First-principles data

| Compound | Symmetry | Method | Volume of the conventional unit cell (hexagonal axes, Z = 3) [Å³] |
|---|---|---|---|
| rhombohedral FePd intermetallic | R-3m | EAM (force field) | 79.70 |